Computed values

Within PET-OMat-S (machine-learned potential), intermetallic Ti4RuPd (space group P4/mmm) (remark: without LO-TO splitting) is found to have a highest Γ-point phonon frequency of 323 cm^-1. Within r²SCAN, Sc4AsP2 (space group Cmcm) is found to have a cell volume per atom of 20.2 Å³/atom. Within r2SCAN+U, Mn3SiO8 (space group Immm) is found to have a largest site-resolved magnetic moment of 2.52 μB, a saturation magnetization of 0.00 T and an energy of the lowest non-ferromagnetic order relative to the ferromagnetic state of -29 meV per magnetic atom. CaReF6 (space group R-3m) (on the lattice of SrReF6) was studied in r²SCAN, where its largest atomic spin magnetic moment equals 1.816 μB. ZnAlSbTe (space group I212121) was studied in r2SCAN+rVV10, where its crystallographic density Dx equals 4.94 g/cm3 and its cohesion energy equals 3.03 eV per atom. the lithium strontium tantalum oxide Li6Sr3Ta2O11 (space group Pmma) was studied in r²SCAN, where its energy separation ΔE to the next valence band equals 0.13 eV. Within r²SCAN, Ca2SnO4 (space group Pbam) is found to have an orientation-averaged linear expansion coefficient α(300 K) of 9.7 ppm/K, a linear thermal expansivity α averaged over the range 300–1000 K of 11.1 ppm/K, a full-QHA average linear expansion coefficient α at room temperature of 10.1 ppm/K, an average Gruneisen parameter at room temperature of 1.47, a thermal pressure coefficient at room temperature of 3.7 MPa/K and a ΔVZP/V_static of 0.80 % of volume. RbTlCeCl6 (space group P-31c) was studied in r2SCAN+rVV10, where its electric field gradient Vzz at Ce equals 3.58 ×10²¹ V/m², its EFG asymmetry parameter η at the Ce site equals 0.00, its electric field gradient Vzz at Cl equals 4.39 ×10²¹ V/m², its EFG asymmetry parameter η at the Cl site equals 0.41, its abs(CQ) for Cl equals 8.67 MHz and its highest-frequency Cl NQR line equals 4.45 MHz. Within r2SCAN+rVV10, from the optical spectrum, intermetallic Ca3Ga11 (space group Immm) is found to have an ωp,intra of 5.29 eV. Within MGGAC, LiBiOSe (space group P4/nmm) is found to have an electron effective mass of 0.28 mₑ. intermetallic Pt3In (space group P63/mmc) was studied in r²SCAN, where its 5d-projected local density of states at the Fermi level per eV per platinum atom equals 1.00, its 5s-projected local density of states at the Fermi level per eV per indium atom equals 0.030 and its 5p-projected local density of states at the Fermi level per eV per indium atom equals 0.12. The (001) facet of magnesium silicide Mg2Si (space group Pnma) (Mg-terminated, with Si beneath) was studied in r²SCAN, where its surface energy γ equals 0.81 J m⁻². Pt3GeBi5 (space group P31m) was studied in r2SCAN+rVV10, where its B0 equals 64 GPa. Within r2SCAN+rVV10, Ag2HgSiTeSe3 (space group Cm) is found to have a B0 of 39 GPa. Within r2SCAN+U, Co8O2(TeO6)(AsO4)2 (space group P21/c) is found to have an average Bader volume of Co of 9.8 Å³, an average Bader volume of As of 7.7 Å³, an average Bader volume of Te of 8.5 Å³ and an average Bader volume of O of 12.6 Å³. the strontium rhodium palladium antimonide Sr3Rh2Pd2Sb4 (space group P-3m1) was studied in r2SCAN+rVV10, where its 4d-projected local density of states at the Fermi level per eV per strontium atom equals 0.26, its 4d-projected local density of states at the Fermi level per eV per rhodium atom equals 0.67, its 4d-projected local density of states at the Fermi level per eV per palladium atom equals 0.38, its 5s-projected local density of states at the Fermi level per eV per antimony atom equals 0.029 and its 5p-projected local density of states at the Fermi level per eV per antimony atom equals 0.54. CrOCl (space group Pmmn) was studied in r2SCAN+D3, where its cell volume per atom equals 15.8 Å³/atom. Within r²SCAN, MnFe2Ru (space group F-43m) is found to have a dNN(Fe–Fe) of 2.56 Å, a first-neighbor distance r(Mn–Fe) of 2.56 Å and a first-neighbor distance r(Mn–Ru) of 2.56 Å. Ti10O13 (space group C2/m) was studied in r2SCAN+U, where its average Bader volume of Ti equals 8.4 Å³ and its average Bader volume of O equals 12.1 Å³. the potassium europium oxide KEuO2 (space group P63/mmc) was studied in r²SCAN, where its electric field gradient Vzz at K equals -3.56 ×10²¹ V/m², its EFG asymmetry parameter η at the K site equals 0.00, its abs(CQ) for K equals 5.20 MHz, its highest-frequency K NQR line equals 2.60 MHz, its electric field gradient Vzz at O equals 1.50 ×10²¹ V/m² and its EFG asymmetry parameter η at the O site equals 0.00. Cd2Si2AsP3 (space group C2) was studied in r²SCAN (remark: signs depend on the cell's orientation), where its r32 equals -2.84 pm/V, its r43 equals -2.80 pm/V, its r12 equals 2.76 pm/V, its r61 equals 2.74 pm/V, its r41 equals -2.09 pm/V and its r52 equals -2.08 pm/V. Conduction electrons in AgScCr2O8·2H2O (space group P-1) was studied in HSE06+SOC, where its S (300 K, doping 1e+18 cm⁻³) equals -720 μV K⁻¹, its S (300 K, doping 1e+19 cm⁻³) equals -522 μV K⁻¹, its S (300 K, doping 1e+20 cm⁻³) equals -324 μV K⁻¹ and its S (300 K, doping 1e+21 cm⁻³) equals -136 μV K⁻¹. Within r²SCAN, the beryllium cadmium mercury sulfide BeCdHgS3 (space group Cm) is found to have a crystallographic density Dx of 5.444 g/cm3, a mean nearest-neighbour (NN) spacing of 2.257 Å, an a of 12.99 Å, a b of 3.844 Å, a unit-cell parameter c of 5.669 Å and a β (conventional cell) of 115.7 deg. BaZnO2 (space group P3121) was studied in HSE06 (remark: without LO-TO splitting), where its highest Γ-point phonon frequency equals 627 cm^-1.